Simulation summary

- CoCr on amorphous ZrO2: r²SCAN with HSE06 band edges (remark: a learned potential made the glass; doubtful) ΦBp 3.711 eV
- beta-Mg₂P₂O₇, Cu(Mg) center: r²SCAN with HSE06 band edges acceptor ionization energy (0/-1) 4.08 eV, (0/-1) acceptor level below the conduction band 3.42 eV
- hexagonal HfSiC₂ (#186): DFT (r2SCAN) lattice parameter a 3.299 Å, length of lattice vector c 22.19 Å
- Ti3Mn2Fe (P4/mmm): DFT (r2SCAN) DOS(EF) 0.71 per eV per atom
- tetragonal MgZr₂Zn₂ (#127): DFT (r2SCAN) interband imaginary permittivity ε″ at 0.5 eV 46, interband imaginary permittivity ε″ at 0.75 eV 38, interband imaginary permittivity ε″ at 1 eV 35, interband imaginary permittivity ε″ at 1.25 eV 31, interband imaginary permittivity ε″ at 1.5 eV 30, interband imaginary permittivity ε″ at 2 eV 20
- cubic Ag₃Cd (#221), with the lattice vectors of Ag₃In: DFT (r2SCAN) lowest ω_opt(Γ) (< 0 if imaginary) 93.79 cm^-1
- rhombohedral ScAlN₂ (#160), neutral Va(Sc) center (site 1 of 2), pure-element reservoirs, 32-atom supercell: SevenNet-l3i5 (machine-learned potential) E_form 8.85 eV
- monoclinic SnGe₃Se₃Te (#6), under biaxial strain of -1.2% in the (001) plane: DFT-LDA (remark: doubtful) electron effective mass 0.40 m0
- monoclinic InAsS (#11): r²SCAN+SOC (remark: The undoped crystal's own electrons and holes change the coefficient by 10 μV/K or more up to 10²⁰ per cm³ at 300 K, up to 10²⁰ at 600 K and up to 10²⁰ at 900 K, and the second set's often at heavier doping and lower temperature too. Those values, of which some even have their sign reversed, hang on the overlap, and on giving electrons and holes the same relaxation time. r2SCAN can close a real gap. HSE06 gives these bands no gap) ni at 300 K 8.9e+19 cm⁻³, ni at 600 K 1.3e+20 cm⁻³, ni at 900 K 1.8e+20 cm⁻³
- orthorhombic GaVO₄ (#65), with the lattice vectors of GaTaO₄: DFT (PBEsol) elastic Debye temperature θD 605.1 K
- cubic CmPt₂ (#227): DFT (PBEsol) lowest ω_opt(Γ) (< 0 if imaginary) 46.30 cm^-1
- monoclinic Mg₂Si₅N₈ (#9): DFT (r2SCAN) hole effective mass along [010] 1.7 m0, mh* (34° from a*) 2.2 m0, valence-band hole effective mass at an angle of 34° to c 12 m0
- cubic RbMg₄Mn₆O₁₅ (#229): r²SCAN+U manganese 3d density of states at the Fermi energy per eV per manganese atom 0.094, oxygen 2p density of states at the Fermi energy per eV per oxygen atom 0.036
- triclinic Li₇FeTa₈O₂₄ (#1): HSEsol computed band-gap energy 1.07 eV
- rhombohedral Zr₃RuS₆ (#148): DFT (r2SCAN) CIE 1976 lightness 61, CIELAB a* (+ red, − green) 1, CIELAB b* -1, C* value in CIELAB color space 2
- β-Si₃N₄ (#176), Va(N)-B(Si) associate: PBE0 (+2/0) transition level above the valence band 1.54 eV
- YInO3 (P63cm), holes: r²SCAN+SOC highest power factor normalised by the relaxation time at 300 K 27 ×10¹⁰ W/(m K² s)
- AlN, Si(Al)-Hf(Al) associate: hybrid DFT (HSE06) (remark: shallow levels aren't counted) q_max (most positive stable charge) 2 e
- tetragonal CaZn₄Al₂ (#139), (101) surface, 8.2 Å thick film: DFT (r2SCAN) surface energy 0.89 J/m²
- hexagonal Rb₂GdF₆ (#189): DFT (r2SCAN) ΔEf -3.26 eV per atom
- B2 TiRu (Pm-3m): r²SCAN+SOC (remark: The undoped crystal's own electrons and holes change the coefficient by 10 μV/K or more up to 10²¹ per cm³ at 300 K, up to 10²¹ at 600 K and up to 10²¹ at 900 K, and the second set's often at heavier doping and lower temperature too. Those values hang on the overlap, and on giving electrons and holes the same relaxation time. HSE06 gives these bands no gap) ni at 300 K 3.6e+21 cm⁻³, ni at 600 K 3.6e+21 cm⁻³, ni at 900 K 3.7e+21 cm⁻³
- LaAuBi (R-3m): r²SCAN+rVV10 mean La Bader volume 24.0 Å3, mean Au Bader volume 25.8 Å3, mean Bi Bader volume 37.0 Å3
- C21H21NO (P1): hybrid DFT (HSE06) computed direct band gap 3.64 eV, computed E_gap with SO coupling 3.52 eV
- Sr5CaAl2O8F2 (Fmm2), S on F's site: hybrid DFT (HSE06) (+3/+1) transition level above the valence band 0.97 eV, (+3/+1) transition level below the conduction band 5.03 eV, (+1/-1) transition level above the valence band 1.35 eV, (+1/-1) transition level below the conduction band 4.64 eV
- monoclinic Cs₂Hg₃I₈ (#8): DFT (PBEsol) computed direct band gap 1.65 eV
- tetragonal CuSc₂ZrO (#123): DFT (PBEsol) electronic density of states near the Fermi level (within about 0.2 eV) 0.592 states/eV per atom, Hill-averaged shear modulus GH 76.81 GPa, VRH Young's modulus 191.9 GPa, C11 240.1 GPa, C12 65.24 GPa, C13 63.01 GPa
- triclinic Pb₂HgO₂(SO₄) (#2): r²SCAN+rVV10 valence-band hole effective mass at an angle of 11° to c 1.4 m0, effective hole mass along a direction 11° from the a axis 3.2 m0, hole effective mass at 3° from the normal to the ac plane 23 m0
- rhombohedral Ba₃WO₆ (#148): r²SCAN+SOC spin splitting of the valence band 0.00 meV, spin-splitting parameter α of the valence band 0.00 eV Å, CB spin splitting 0.00 meV, conduction-band spin-splitting constant α 0.00 eV Å
- C18H12F3NO3 (P-1): r²SCAN+rVV10 ΔE(VB1–VB2) 0.01 eV
- tetragonal SrPd₄Si₂ (#136), (100) surface: DFT (r2SCAN) workfunction 2.60 eV
- tetragonal LaY₅Ag₄ (#123): DFT (r2SCAN) CIE 1976 lightness 79, CIELAB a* (+ red, − green) 0.00, CIELAB b* 8, C* value in CIELAB color space 8
- tetragonal Bi₂CoFeO₆ (#99): r²SCAN+U net magnetic moment μ 0.00 μB per atom